When a neutral Bi vacancy defect in Ba$_2$BiInS$_5$ in Cmc2$_1$ (under bismuth-rich conditions) is calculated with r2SCAN+rVV10, the defect formation energy without geometry optimisation is 5.32 eV and the total magnetic moment change ΔM is 1 μB.
When MnAuF$_6$ in C2/c is calculated with r2SCAN+U, the elastic stiffness C46 is -6.5 GPa.
When Y$_2$Ni$_5$Si$_2$ in P4/mmm is calculated with r²SCAN, the average volume per atom is 14.5 A^3/atom.
We ran r²SCAN on antifluorite Mg$_2$C (T/K = 300) and found that its median mean free path (MFP) of heat-conducting phonons is 21 nm, its median phonon group velocity (heat-carrying modes) is 6.8 km s⁻¹ and its thermal-conductivity-weighted median phonon lifetime is 3.3 ps.
When crystalline Ni$_3$Re/a-ZrO$_2$, with 7 O/nm² at the interface is calculated with r2SCAN with HSE06 band edges (remark: a learned potential made the glass; doubtful), the φ$_{Bp}$ is 2.695 eV.
When holes in SrErCuS3 in Cmcm is calculated with r2SCAN + SOC, the Seebeck coefficient at 600 K and a carrier concentration of 1e+18 cm⁻³ is 666 uV/K, the Seebeck coefficient at 600 K and a carrier concentration of 1e+19 cm⁻³ is 469 uV/K, the Seebeck coefficient at 600 K and a carrier concentration of 1e+20 cm⁻³ is 279 uV/K and the Seebeck coefficient at 600 K and a carrier concentration of 1e+21 cm⁻³ is 121 uV/K.
We ran r2SCAN+rVV10 on a Ni substitutional on Zn in ZnC in P6$_3$/mmc (6.25% Ni substitution) and found that its DOS near E$_F$ (about ±0.4 eV) is 0.169 states/eV per atom.
We ran r²SCAN on Ag$_7$Au$_2$Al$_2$ in C2/m and found that its average Bader volume of Ag is 18.3 Å3, its average Bader volume of Au is 22.7 Å3 and its average Bader volume of Al is 8.3 Å3.
When rock-salt BaO in Fm$\bar{3}$m is calculated with a search for surface states (r2SCAN), the calculated energy depth to which empty surface states extend into the bandgap is 0.00 eV, the calculated energy by which filled surface states extend into the bandgap is 0.00 eV and the calculated portion of the bandgap spanned by surface states is 0.00 eV.
When LaCuO$_3$ in Ama2 is calculated with r²SCAN, the K/G is 2.29, the longitudinal acoustic velocity is 5.78 km s⁻¹, the transverse speed of sound is 3.04 km s⁻¹, the Debye sound velocity v$_D$ is 3.40 km s⁻¹, the Debye temperature is 420 K and the minimum lattice thermal conductivity κ$_{min}$ is 1.1 W/m-K.
We ran r²SCAN on ScTiAl2 in P4/mmm and found that its compression modulus is 91 GPa.
When a La substitutional on Ba in Ba$_3$(VO)$_2$(PO$_4$)$_4$ in P$\bar{1}$ (2i position, fractional coordinates 0.42, 0.79, 0.41) is calculated with r2SCAN with HSE06 band edges (remark: further charges may be stable), the zero-phonon line energy E$_{ZPL}$ for capture of a hole by the defect with charge 0 is 2.16 eV, the lattice relaxation energy for hole capture by the 0 charge state is 0.76 eV, the mean energy of the phonons coupled to hole capture by a centre of charge 0 is 95 meV, the lower-bound Huang-Rhys factor for capture of a hole by the defect with charge 0 is 8.0, the classical barrier for nonradiative hole capture in charge state 0 is 0.64 eV and the emission peak energy for radiative hole capture in charge state 0 is 1.40 eV.
We ran r²SCAN on Pd2PrAs2 in I4/mmm, #139 and found that its imaginary part of the interband dielectric function at 3 eV is 11 and its imaginary part of the interband dielectric function at 5 eV is 7.2.
When ZrTiPd$_2$Cu$_2$Al$_2$ in P$\bar{4}$m2 is calculated with r²SCAN, the average volume per atom is 15.0 A^3/atom.
When C$_9$H$_8$O$_4$ in P$\bar{1}$ is calculated with r2SCAN+rVV10, the m$_e$* at 2° from [110] is 4.6 mₑ and the m$_e$* at 9° from [1$\bar{1}$0] is 9.3 mₑ.
We ran r²SCAN on HfTi$_2$InC in P4/mmm and found that its N(E$_F$) with SOC is 0.52 per eV per atom.
We ran r2SCAN+rVV10 shifted to the HSE06 gap on C$_{16}$H$_{16}$ClMnN$_2$O$_3$ in P2$_1$ and found that its RI at 589 nm (vibration direction 20° from a) is 1.66, its refractive index along the b axis at 589 nm is 1.91 and its 589 nm refractive index for polarization 34° off the c-axis is 2.10.
We ran r²SCAN on Rb$_2$CuAuF$_6$ in I4/mmm and found that its calculated smallest valence-to-conduction band separation at the same k-point is 0.79 eV and its calculated band gap including spin-orbit coupling is 0.68 eV.
We ran r²SCAN on Y$_6$C$_3$Se$_2$ in C2/m and found that its shear modulus is 58.1 GPa, its modulus of elasticity is 142 GPa, its Poisson's ratio is 0.23, its crystal density is 5.12 g/cm3, its B is 86.1 GPa and its Ranganathan–Ostoja-Starzewski anisotropy index is 0.19.
When PtS$_2$ in Pbca is calculated with r2SCAN+rVV10, the d$_{NN}$(S–S) is 2.13 angstrom and the shortest Pt–S distance is 2.30 angstrom.
We ran HSE on CaZrV$_2$O$_8$ in I$\bar{4}$m2 and found that its calculated smallest valence-to-conduction band separation at the same k-point is 3.98 eV and its calculated band gap including spin-orbit coupling is 3.98 eV.
We ran r²SCAN on Zr$_4$Zn$_2$S in C2/m and found that its unscreened Drude plasma energy is 3.07 eV, its unscreened plasma energy (minimum over polarisation directions) is 2.66 eV, its lowest bulk plasmon energy is 16.37 eV, its localized surface plasmon resonance quality factor −ε$_1$/ε$_2$ at 633 nm is 0.02, its solar absorptivity of the opaque material is 46 % and its luminous transmittance of a 10 nm thick film is 28 %.
When Mg$_2$TeSe(10$\bar{1}$2) surface in P6$_3$/mmc is calculated with r2SCAN+rVV10, the surface energy γ is 0.63 J m-2.
When Cs2OsO2F4 in C2/m (+1.2% uniaxial strain along [001]) is calculated with r²SCAN, the maximum first-shell O–neighbour separation r$_{max}$ is 1.737 angstrom and the mean transverse strain ε$_{trans}$ is -0.291 %.
We ran r²SCAN on Ti$_2$VSe$_4$ in C2/m and found that its average Bader volume of Ti is 10.3 Å3, its average Bader volume of V is 11.4 Å3 and its average Bader volume of Se is 26.9 Å3.
When La$_2$Si$_2$O$_7$ (011) (P2$_1$/c)/AlInP$_2$ (112) (P$\bar{4}$m2) [zincblende (110)] is calculated with r2SCAN+rVV10, the work per unit area to separate the interface into two free surfaces is 0.959 J m-2, the minimum interfacial distance is 1.82 angstrom and the potential step due to the interface dipole is -1.58 eV.
We ran r²SCAN on diopside-type CaMgGe$_2$O$_6$ (T/K = 300) and found that its phonon frequency at 50% of cumulative κ$_{lat}$ (grain size 100 nm) is 100 cm^-1 and its phonon frequency at 90% of cumulative κ$_{lat}$ (grain size 100 nm) is 311 cm^-1.
When Pd$_2$Ge in I4/mmm is calculated with r²SCAN, the average Bader volume of Pd is 18.0 Å3 and the average Bader volume of Ge is 13.4 Å3.
We ran r2SCAN+rVV10 on Rb$_4$HCl$_3$ in Cmmm and found that its electron band mass is 1.20 mₑ.
We ran r²SCAN on a La substitutional on Zr complexed with a P substitutional on Si in zircon-type ZrSiO$_4$ and found that its (+/0) charge transition level above the VBM is -0.13 eV and its (0/2-) charge transition level above the VBM is 4.98 eV.
When Fe substituting for Cu (site 3 of 3) in Ti3Cu4Al in Pmm2 (1 in 16) is calculated with r²SCAN, the DOS near E$_F$ (about ±0.4 eV) is 0.673 states/eV per atom, the spin polarization near the Fermi level is -4.56 %, the net μ$_{spin}$ per cell is 1.985 μB and the maximum spin magnetic moment on a single atom is 2.326 μB.
We ran r²SCAN on NiCuZn4 in C2/m and found that its imaginary part of the interband dielectric function at 0.5 eV is 63, its imaginary part of the interband dielectric function at 0.75 eV is 51, its imaginary part of the interband dielectric function at 1 eV is 30, its imaginary part of the interband dielectric function at 1.25 eV is 15, its imaginary part of the interband dielectric function at 1.5 eV is 9.4 and its imaginary part of the interband dielectric function at 2 eV is 10.